Simulation summary

r2SCAN+U gives Mg5CoO6 in C2/m a unit cell volume of 224.6 Å³ and a number of formula units Z of 2.
DFT-PBE gives TaAgSiO5 in C2/c a unit cell volume of 420.2 Å³ and a number of formula units Z of 4.
DFT (LDA) predicts that HgZnS2 in P3m1 has a unit cell volume of 85.63 Å³, a number of formula units Z of 1 and a volume per atom of 21.41 Å³.
hybrid DFT (HSE06) predicts that CsB2F7 in Cm has a unit cell volume of 369.2 Å³ and a number of formula units Z of 2.
MACE-MPA-0 (machine-learned potential) predicts that CaPbZr2O6 in P4/mmm has a unit cell volume of 146.4 Å³ and a number of formula units Z of 1.
PET-OMat-S (machine-learned potential) predicts that Na2TlPSe4 in I-42m has a unit cell volume of 472.2 Å³ and a number of formula units Z of 2.
r2SCAN+rVV10 predicts that LiSbO3 in R3c has a unit cell volume (hexagonal axes) of 305.1 Å³ and a number of formula units Z of 6.
DFT (r2SCAN) predicts that Cu2GaGePS3 in Cm has a unit cell volume (Z = 2) of 298.7 Å³.
DFT (r2SCAN) gives L12 Al3Ti in Pm-3m a unit cell volume of 61.92 Å³ and a number of formula units Z of 1.
MACE-MPA-0 (machine-learned potential) gives the mercury zirconium nitride HgZrN2 in R-3m a unit cell volume (hexagonal axes) of 164.3 Å³ and a number of atoms in the cell of 12.
PET-OMat-S (machine-learned potential) gives Cs2SiF6 in Fm-3m a unit cell volume of 741.5 Å³ and a number of atoms in the cell of 36.
SevenNet-0 (machine-learned potential) gives intermetallic Mo4Pd7Pt in C2 a unit cell volume (24 atoms) of 366.1 Å³.
DFT-PBEsol gives ordered Cs0.5Rb0.5CaBi in P4mm a unit cell volume of 256.8 Å³ and a number of atoms in the cell of 6.
r2SCAN+rVV10 gives the palladium germanide Pd3Ge4 in R-3m a unit cell volume (hexagonal axes) of 361.2 Å³ and a number of atoms in the cell of 21.
DFT-PBEsol gives the palladium gallium carbide Pd6Ga2C in Fm-3m a unit cell volume (36 atoms) of 498.2 Å³.
r2SCAN+D3(BJ)-ATM gives ordered Zr0.8Ti0.2O2 in Immm a unit cell volume of 317.4 Å³ and a number of atoms in the cell of 30.
CHGNet 0.3.0 (machine-learned potential) predicts that the chromium nickel oxide CrNiO3 in R-3 has a unit cell volume (hexagonal axes) of 298.5 Å³ and a number of atoms in the cell of 30.
vdW-DF-C09 predicts that Y2SiC2N6 in C2/m has a unit cell volume of 284.8 Å³ and a number of formula units Z of 2.
r2SCAN+rVV10 predicts that rhombohedral CsGeBr3 in R3m has a unit cell volume (hexagonal axes) of 522.6 Å³ and a number of atoms in the cell of 15.
DFT (r2SCAN) gives Bi4MgO9 in P2/c a unit cell volume (Z = 2) of 398.2 Å³.
DFT (r2SCAN) gives Heusler AlPd2Hf in Fm-3m a unit cell volume of 259.5 Å³ and a number of formula units Z of 4.
r2SCAN+rVV10 gives the cesium lithium plutonium sulfide CsLiPu2S4 in Cmcm a unit cell volume of 824.3 Å³, a number of formula units Z of 4 and a volume per atom of 25.76 Å³.
DFT (r2SCAN) predicts that the potassium lithium telluride KLiTe in P4/nmm has a unit cell volume of 180.5 Å³ and a number of formula units Z of 2.
PBE0 predicts that the lithium nitride LiN3 in C2/m has a unit cell volume (Z = 2) of 87.92 Å³.
PET-OMAD-S (machine-learned potential) gives B2 RuAl in Pm-3m a unit cell volume (Z = 1) of 26.31 Å³.
rev-vdW-DF2 predicts that the aluminum antimonide AlSb has a unit cell volume of 241.7 Å³ and a number of atoms in the cell of 8.
DFT (r2SCAN) gives CrHf2Ge2TaN8 in P222_1 a unit cell volume (28 atoms) of 318.4 Å³.
r2SCAN+rVV10 gives AgSbTe in C2/m a unit cell volume (Z = 4) of 334.3 Å³.
DFT (r2SCAN) gives ordered Cd0.8Hg0.2S0.4Se0.6 in Cm a unit cell volume of 552.7 Å³, a number of atoms in the cell of 20 and a volume per atom of 27.64 Å³.
DFT-PBEsol predicts that Ru3Co6Cu5 in P3m1 has a unit cell volume of 161.1 Å³ and a number of atoms in the cell of 14.
vdW-DF-cx gives the scandium selenide ScSe3 in P2_1/m a unit cell volume of 181.2 Å³, a number of formula units Z of 2 and a volume per atom of 22.65 Å³.
DFT (r2SCAN) predicts that Mo3(OH)I5 in C2/c has a unit cell volume (Z = 8) of 2493 Å³.